First-principles data

At the GGA-PBEsol level, FeCu7 (space group I4/mmm) (remark: another spin order may be lower) shows a net magnetic moment of 2.88 μB/formula unit.